Computed values

HSE06 gives In_Cd in CdZnTe₂ [Cm] (on the 2a site, fractional coordinates 0, 0, 0) (remark: further charges may be stable) an ε(−/+) − Ev of 1.79 eV and an Ec − ε(−/+) of 0.04 eV.
r2SCAN+rVV10 with HSE06 band edges gives Teᵢ in trigonal tellurium an ε(0/2+) − Ev of 0.13 eV and an Ec − ε(0/2+) of 0.48 eV.
r2SCAN+rVV10 with HSE06 band edges predicts that Baᵢ in CaAl2Si2-type BaMg₂As₂ (remark: further charges may be stable) has an ε(+/2+) − Ev of 1.57 eV, an Ec − ε(+/2+) of 0.10 eV, an ε(0/+) − Ev of 1.64 eV and an Ec − ε(0/+) of 0.03 eV.
r2SCAN+rVV10 with HSE06 band edges gives V_Te in LaGaTe₂ [P2₁/m] (2e site (0.72, 0.25, 0.93)) an ε(+/2+) − Ev of 0.70 eV, an Ec − ε(+/2+) of 0.82 eV, an ε(0/+) − Ev of 0.72 eV, an Ec − ε(0/+) of 0.80 eV, an ε(−/0) − Ev of 0.97 eV and an Ec − ε(−/0) of 0.55 eV.
r2SCAN with HSE06 band edges predicts that F vacancy in CdSnF6 [R-3] has an ε(−/+) − Ev of 4.82 eV and an Ec − ε(−/+) of 1.44 eV.
r2SCAN with HSE06 band edges gives Al_Ge in strontium orthogermanate (Sr₂GeO₄) [Pna2₁] (on the 4a site, fractional coordinates 0.24, 0.72, 0.49) an ε(0/+) − Ev of 0.20 eV, an Ec − ε(0/+) of 5.27 eV, an ε(−/0) − Ev of 1.44 eV and an Ec − ε(−/0) of 4.03 eV.
HSE06 predicts that the Mg_Si-N_O complex in alpha-quartz silica [P3₂21] (remark: Mg_Si–N_O can rearrange into a lower defect) has an ε(+/2+) − Ev of 1.97 eV, an Ec − ε(+/2+) of 5.82 eV, an ε(0/+) − Ev of 2.36 eV, an Ec − ε(0/+) of 5.42 eV, an ε(−/0) − Ev of 3.50 eV and an Ec − ε(−/0) of 4.29 eV.
r2SCAN gives interstitial O in amorphous ZrSiO4 (mean over sites) (remark: the same calculation in HSE06 failed its lab check; a learned potential made the glass) an ε(0/+) − Ev of 0.50 eV, an ε(−/0) − Ev of 1.68 eV, an ε(2−/−) − Ev of 0.81 eV and an ε(2−/0) − Ev of 1.24 eV.
r2SCAN with HSE06 band edges gives Pm on Hg's site in Mg2HgS3 [Fdd2] (remark: further charges may be stable; 4f levels left out) an ε(−/+) − Ev of 2.63 eV and an Ec − ε(−/+) of 0.12 eV.
r2SCAN+rVV10 with HSE06 band edges predicts that Te_Sn in Ba₅SnTe₆ [C2/m] (remark: further charges may be stable) has an ε(0/2+) − Ev of 0.86 eV, an Ec − ε(0/2+) of 1.44 eV, an ε(−/0) − Ev of 1.04 eV, an Ec − ε(−/0) of 1.26 eV, an ε(2−/−) − Ev of 1.05 eV and an Ec − ε(2−/−) of 1.25 eV.
HSE06 gives Mg on Sn's site in Mg2SnGeN4 [Pmn21] an ε(−/0) − Ev of 0.86 eV, an Ec − ε(−/0) of 1.87 eV, an ε(2−/−) − Ev of 1.39 eV and an Ec − ε(2−/−) of 1.34 eV.
HSE06 gives Oᵢ in α-alumina (remark: the host may rearrange around O_i(+2)) an ε(+/2+) − Ev of 0.10 eV and an Ec − ε(+/2+) of 8.01 eV.
r2SCAN+rVV10 with HSE06 band edges gives Ba_Cs in Cs₂Ac₂ZrSe₆ [C2/m] (remark: further charges may be stable) an ε(0/+) − Ev of 2.34 eV and an Ec − ε(0/+) of 0.34 eV.
HSE06 predicts that V_Sb in orthorhombic antimony selenide (Wyck. 4c, x/a = 0.03, y/b = 0.25, z/c = 0.17) (remark: further charges may be stable) has an ε(3−/+) − Ev of 0.69 eV and an Ec − ε(3−/+) of 0.76 eV.
HSE06 gives Li_Mg in BaMg₅Bi₄ [P3̄m1] (1b position, fractional coordinates 0, 0, 0.5) an ε(−/0) − Ev of 0.00 eV and an Ec − ε(−/0) of 0.59 eV.
HSE06 predicts that Sn_Sb in half-Heusler ScPtSb [F4̄3m] has an ε(−/0) − Ev of 0.02 eV and an Ec − ε(−/0) of 0.92 eV.
HSE06 gives Ni_Zr in CaZr₂TeO₈ [Cmmm] an ε(+/2+) − Ev of 0.07 eV, an Ec − ε(+/2+) of 3.87 eV, an ε(2−/−) − Ev of 1.54 eV and an Ec − ε(2−/−) of 2.40 eV.
r2SCAN with HSE06 band edges predicts that V_Cd in Cd₃O₂S [Cc] (on the 4a site, fractional coordinates 0.06, 0.23, 0.51) (remark: further charges may be stable) has an ε(0/+) − Ev of 1.13 eV and an Ec − ε(0/+) of 0.01 eV.
DD-RSH-CAM gives V_S in AgBiSCl₂ [Cmcm] (remark: further charges may be stable) an ε(+/2+) − Ev of 1.68 eV, an Ec − ε(+/2+) of 0.83 eV, an ε(0/+) − Ev of 1.78 eV, an Ec − ε(0/+) of 0.74 eV, an ε(2−/0) − Ev of 1.78 eV and an Ec − ε(2−/0) of 0.74 eV.
HSE06 gives Nbᵢ in Nb₂P₄O₁₅ [P2₁] an ε(+/2+) − Ev of 3.67 eV, an Ec − ε(+/2+) of 1.67 eV, an ε(0/+) − Ev of 4.08 eV and an Ec − ε(0/+) of 1.26 eV.
r2SCAN predicts that the C_O-Ta_Hf complex in baddeleyite-type hafnium oxide has an ε(3+/4+) − Ev of 1.75 eV, an ε(2+/3+) − Ev of 1.60 eV, an ε(−/2+) − Ev of 1.87 eV and an ε(2−/−) − Ev of 4.73 eV.
HSE06 gives N_Se in Cu₂MoSe₄ [P4̄2m] an ε(−/0) − Ev of 0.45 eV and an Ec − ε(−/0) of 0.90 eV.
r2SCAN with HSE06 band edges gives V_O in SrLaMgTaO₆ [Pc] (on the 2a site, fractional coordinates 0.0, 0.48, 0.79) an ε(2−/−) − Ev of 5.76 eV.
DD-RSH-CAM predicts that Be_B in Sn₅(BF₄)F₉ [P2₁/c] has an ε(−/+) − Ev of 2.75 eV and an Ec − ε(−/+) of 3.73 eV.
HSE06 gives F on O's site in SrGeO3 [P-1] (site 2i at 0.04 0.41 0.4) an ε(−/+) − Ev of 3.84 eV and an Ec − ε(−/+) of 1.41 eV.
DD-RSH-CAM predicts that Liᵢ in Li₅TaO₅ [C2/m] (remark: further charges may be stable) has an ε(0/+) − Ev of 6.32 eV and an Ec − ε(0/+) of 0.98 eV.
HSE06 predicts that V_Cd in cadmium selenide (CdSe) [P6₃mc] (Wyckoff site 2b, x = 1/3, y = 2/3, z = 0.25) (remark: further charges may be stable) has an ε(0/2+) − Ev of 0.47 eV, an Ec − ε(0/2+) of 1.08 eV, an ε(2−/0) − Ev of 0.83 eV and an Ec − ε(2−/0) of 0.72 eV.
DD-RSH-CAM gives Nb on Hf's site in Cu2HfTe2Se [C2/m] an ε(0/+) − Ev of 0.06 eV, an Ec − ε(0/+) of 0.94 eV, an ε(−/0) − Ev of 0.75 eV and an Ec − ε(−/0) of 0.24 eV.
r2SCAN with HSE06 band edges gives V_Nb in BaNbSbO₆ [P3̄1c] an ε(5−/3−) − Ev of 3.99 eV and an Ec − ε(5−/3−) of 0.21 eV.
DD-RSH-CAM predicts that V_S in DyPSe₃S [P1̄] (remark: further charges may be stable; 4f levels left out) has an ε(0/+) − Ev of 0.94 eV and an Ec − ε(0/+) of 1.61 eV.
r2SCAN with HSE06 band edges predicts that Cuᵢ in chalcopyrite CuBSe₂ has an ε(−/+) − Ev of 1.79 eV, an Ec − ε(−/+) of 0.60 eV, an ε(2−/−) − Ev of 2.25 eV and an Ec − ε(2−/−) of 0.14 eV.
HSE06 gives B on Ge's site in Ba2GaGeN [P21/m] an ε(−/0) − Ev of 0.37 eV and an Ec − ε(−/0) of 0.01 eV.